DFT results

monoclinic BaSrTiSeS₃ (space group P2₁); DFT (PBEsol) (remark: doubtful: the cell and its end members may not have kept one structure); enthalpy of mixing ΔH_mix from the P21/m end members BaSrTiS₄ and BaSrTiSe₄: 9.601 meV atom⁻¹